Simulation summary

CaBi2TaO8 (Cmmm, no. 65) | DFT-r2SCAN | absorption of a small sphere in water (400 to 700 nm) 6.1 μm²/μm³ | absorption of a small sphere in water (700 to 1350 nm) 12 μm²/μm³
Sr2Ru2P2N (C2/m) | DFT-r2SCAN | absorption of a small sphere in water (400 to 700 nm) 17 μm²/μm³ | absorption of a small sphere in water (700 to 1350 nm) 6.5 μm²/μm³
TiTa3Mo (Cm, no. 8) | DFT-r2SCAN | absorption of a small sphere in water (400 to 700 nm) 14 μm²/μm³ | absorption of a small sphere in water (700 to 1350 nm) 4.3 μm²/μm³
Y2Au2In (P4/mbm, no. 127) | DFT-r2SCAN | absorption of a small sphere in water (400 to 700 nm) 20 μm²/μm³ | absorption of a small sphere in water (700 to 1350 nm) 4.5 μm²/μm³
Au4Zn3Ga (I4/mmm, no. 139) | DFT-r2SCAN | absorption of a small sphere in water (400 to 700 nm) 12 μm²/μm³ | absorption of a small sphere in water (700 to 1350 nm) 2.4 μm²/μm³
SrCu2InS4 (I-42m, no. 121) | DFT-r2SCAN | absorption of a small sphere in water (400 to 700 nm) 6.6 μm²/μm³ | absorption of a small sphere in water (700 to 1350 nm) 3.5 μm²/μm³
Sc6As3SeS2 (C2/m, no. 12) | DFT-r2SCAN | absorption of a small sphere in water (400 to 700 nm) 13 μm²/μm³ | absorption of a small sphere in water (700 to 1350 nm) 19 μm²/μm³
AgAu5Zn (P4/mmm, no. 123) | DFT-r2SCAN | absorption of a small sphere in water (400 to 700 nm) 32 μm²/μm³ | absorption of a small sphere in water (700 to 1350 nm) 1.2 μm²/μm³
AlB2-type U2Ti | DFT-r2SCAN | absorption of a small sphere in water (400 to 700 nm) 7.5 μm²/μm³ | absorption of a small sphere in water (700 to 1350 nm) 2.4 μm²/μm³
Zr2NiPt (P21/m, no. 11) | DFT-r2SCAN | absorption of a small sphere in water (400 to 700 nm) 14 μm²/μm³ | absorption of a small sphere in water (700 to 1350 nm) 5.2 μm²/μm³
SrCu6Sn2 (P4/mmm, no. 123) | DFT-r2SCAN | absorption of a small sphere in water (400 to 700 nm) 22 μm²/μm³ | absorption of a small sphere in water (700 to 1350 nm) 6.2 μm²/μm³